Computed values

CuBSeS [Cc], Tb atom occupying a Cu lattice site / r²SCAN with HSE06 band edges (remark: further charges may be stable) / zero-phonon line (ZPL) for hole capture at q = +1: 1.46 eV / lattice relaxation energy for hole capture by the +1 charge state: 0.77 eV / average phonon energy for hole capture in charge state +1: 22 meV / classical NMP hole-capture barrier (initial charge state +1): 0.16 eV / PL band maximum ħω_max for radiative capture of a VBM hole in charge state +1: 0.69 eV / spectral width of the emission at room temperature (h⁺ capture, initial q = +1): 0.48 eV
cubic ordered Cd₀.₇₅Zn₀.₂₅Te [P4̄3m, cubic], Te(Zn) / HSE06 / zero-phonon line (ZPL) for electron capture at q = +1: 1.29 eV / relaxation energy for electron capture in charge state +1: 0.47 eV / average phonon energy ⟨ħω⟩ for electron trapping at a defect of charge +1: 15 meV / classical ΔE_b for nonradiative electron capture at charge +1: 0.36 eV / emission peak energy for radiative electron capture in charge state +1: 0.82 eV / emission bandwidth at room temperature for electron capture by a center of charge +1: 0.37 eV
orthorhombic Au₂O(SeO₃)₂ [Pba2, orthorhombic], V(O), site 2a at 0 0 0.69 / r²SCAN+rVV10 with HSE06 band edges / zero-phonon line (ZPL) for hole capture at q = -1: 2.29 eV / lattice relaxation energy for hole capture by the -1 charge state: 0.47 eV / average phonon energy for hole capture in charge state -1: 52 meV / classical NMP hole-capture barrier (initial charge state -1): 1.78 eV / PL band maximum ħω_max for radiative capture of a VBM hole in charge state -1: 1.82 eV / spectral width of the emission at room temperature (h⁺ capture, initial q = -1): 0.42 eV
rhombohedral CdGaSbS [R3m, rhombohedral], V(Sb) / r²SCAN+rVV10 with HSE06 band edges (remark: further charges may be stable) / zero-phonon line (ZPL) for electron capture at q = +1: 0.55 eV / relaxation energy for electron capture in charge state +1: 0.57 eV / average phonon energy ⟨ħω⟩ for electron trapping at a defect of charge +1: 11 meV / lower limit of the Huang-Rhys parameter for electron capture at q = +1: 50.4 / classical ΔE_b for nonradiative electron capture at charge +1: 0.00 eV
monoclinic ordered Sc₀.₂₅Ga₀.₇₅N [Cm, monoclinic], Nᵢ / r²SCAN with HSE06 band edges / zero-phonon line (ZPL) for electron capture at q = +2: 2.09 eV / relaxation energy for electron capture in charge state +2: 1.28 eV
4H-silicon carbide, Be(Si), site 2b at 1/3 2/3 0.25 / HSE06 / zero-phonon line (ZPL) for electron capture at q = -1: 1.99 eV / relaxation energy for electron capture in charge state -1: 0.71 eV / average phonon energy ⟨ħω⟩ for electron trapping at a defect of charge -1: 70 meV / lower limit of the Huang-Rhys parameter for electron capture at q = -1: 10.2 / classical ΔE_b for nonradiative electron capture at charge -1: 0.58 eV / emission peak energy for radiative electron capture in charge state -1: 1.28 eV
sillenite bismuth silicon oxide, Ni(Bi) / r²SCAN with HSE06 band edges / zero-phonon line (ZPL) for electron capture at q = 0: 2.42 eV / relaxation energy for electron capture in charge state 0: 1.11 eV / average phonon energy ⟨ħω⟩ for electron trapping at a defect of charge 0: 57 meV / classical ΔE_b for nonradiative electron capture at charge 0: 0.39 eV / emission peak energy for radiative electron capture in charge state 0: 1.31 eV / emission bandwidth at room temperature for electron capture by a center of charge 0: 0.66 eV
tetragonal CsRb₂CdH₅ [I4/mcm, tetragonal], In(Cd) / r²SCAN with HSE06 band edges / zero-phonon line (ZPL) for hole capture at q = 0: 2.75 eV / lattice relaxation energy for hole capture by the 0 charge state: 1.68 eV / average phonon energy for hole capture in charge state 0: 96 meV / classical NMP hole-capture barrier (initial charge state 0): 0.17 eV / PL band maximum ħω_max for radiative capture of a VBM hole in charge state 0: 1.07 eV / spectral width of the emission at room temperature (h⁺ capture, initial q = 0): 0.97 eV
Ba2Sr3As4 [P21/c], C on As's site, site 4e at 0.0 0.11 0.61 / r²SCAN+rVV10 with HSE06 band edges / zero-phonon line (ZPL) for hole capture at q = -1: 0.97 eV / lattice relaxation energy for hole capture by the -1 charge state: 0.29 eV / average phonon energy for hole capture in charge state -1: 25 meV / S (Huang–Rhys, lower bound) for h⁺ capture at q = -1: 11.9 / classical NMP hole-capture barrier (initial charge state -1): 0.39 eV / PL band maximum ħω_max for radiative capture of a VBM hole in charge state -1: 0.68 eV
lanthanum borogermanate stillwellite [P3₁, trigonal], Be(B) / r²SCAN with HSE06 band edges / zero-phonon line (ZPL) for electron capture at q = 0: 4.48 eV / relaxation energy for electron capture in charge state 0: 1.47 eV / average phonon energy ⟨ħω⟩ for electron trapping at a defect of charge 0: 89 meV / lower limit of the Huang-Rhys parameter for electron capture at q = 0: 16.5 / classical ΔE_b for nonradiative electron capture at charge 0: 1.54 eV / emission peak energy for radiative electron capture in charge state 0: 3.01 eV
defect chalcopyrite ZnGa2Te4 [I-4], Cr on Zn's site / r²SCAN+rVV10 with HSE06 band edges (remark: further charges may be stable) / zero-phonon line (ZPL) for hole capture at q = -1: 0.98 eV / lattice relaxation energy for hole capture by the -1 charge state: 0.10 eV / PL band maximum ħω_max for radiative capture of a VBM hole in charge state -1: 0.87 eV / spectral width of the emission at room temperature (h⁺ capture, initial q = -1): 0.17 eV
alpha-sodium antimony disulfide, Yb(Na) / r²SCAN with HSE06 band edges (remark: further charges may be stable) / zero-phonon line (ZPL) for electron capture at q = +2: 1.16 eV / relaxation energy for electron capture in charge state +2: 0.16 eV / emission peak energy for radiative electron capture in charge state +2: 1.01 eV / emission bandwidth at room temperature for electron capture by a center of charge +2: 0.21 eV
orthorhombic Si₂Se [Cmcm, orthorhombic], V(Se) / r²SCAN+rVV10 with HSE06 band edges / zero-phonon line (ZPL) for electron capture at q = 0: 0.28 eV / relaxation energy for electron capture in charge state 0: 0.19 eV / average phonon energy ⟨ħω⟩ for electron trapping at a defect of charge 0: 31 meV / lower limit of the Huang-Rhys parameter for electron capture at q = 0: 6.2 / classical ΔE_b for nonradiative electron capture at charge 0: 0.01 eV
Cd2OSe [I-42d], interstitial Se / r²SCAN with HSE06 band edges (remark: further charges may be stable) / zero-phonon line (ZPL) for hole capture at q = 0: 0.65 eV / lattice relaxation energy for hole capture by the 0 charge state: 0.32 eV / average phonon energy for hole capture in charge state 0: 31 meV / S (Huang–Rhys, lower bound) for h⁺ capture at q = 0: 10.4 / classical NMP hole-capture barrier (initial charge state 0): 0.09 eV / PL band maximum ħω_max for radiative capture of a VBM hole in charge state 0: 0.33 eV
tetragonal NaLi₃SiO₄ [I4₁/a, tetragonal], V(Si) / r²SCAN with HSE06 band edges (remark: further charges may be stable) / zero-phonon line (ZPL) for electron capture at q = -1: 3.34 eV / relaxation energy for electron capture in charge state -1: 1.82 eV / emission peak energy for radiative electron capture in charge state -1: 1.53 eV / emission bandwidth at room temperature for electron capture by a center of charge -1: 0.84 eV
tetragonal Ca₄AsPO [I4mm, tetragonal], Co(Ca), site 4b at 0 0.5 0.17 / r²SCAN with HSE06 band edges (remark: further charges may be stable) / zero-phonon line (ZPL) for electron capture at q = 0: 1.05 eV / relaxation energy for electron capture in charge state 0: 0.49 eV / average phonon energy ⟨ħω⟩ for electron trapping at a defect of charge 0: 38 meV / lower limit of the Huang-Rhys parameter for electron capture at q = 0: 12.8 / classical ΔE_b for nonradiative electron capture at charge 0: 0.16 eV / emission peak energy for radiative electron capture in charge state 0: 0.56 eV